Simulation summary

[Boltzmann equation in PET-MAD, on a structure that the potential relaxed and DFT didn't, with Ra's mass set to 137.3] radium strontium magnesium phosphide (RaSrMgP2) (Cmc21), temperature: 300, mass of: Ra, mass: 137.3: direction-averaged lattice thermal conductivity κ_lat at 300 K from the phonon BTE with a machine learning potential and one element's atomic mass altered = 1.93 W/(m K), κL along the highest-κL direction with one element's mass modified (BTE, MLIP, 300 K) = 2.72 W/(m K), phonon thermal conductivity κph in the lowest-κ direction at 300 K, from the Boltzmann equation with an ML potential and a modified mass for one element = 1.53 W/(m K), κL,max/κL,min at 300 K with the mass of one element altered (MLIP, BTE) = 1.78, directionally averaged lattice thermal conductivity of the isotopically pure crystal at 300 K from the Boltzmann transport equation using a machine-learned interatomic potential, with a modified mass for one element = 1.94 W/(m K), mean frequency-normalised phonon broadening at 300 K from Boltzmann transport using an ML force field with one element's atomic mass artificially changed = 2.12 %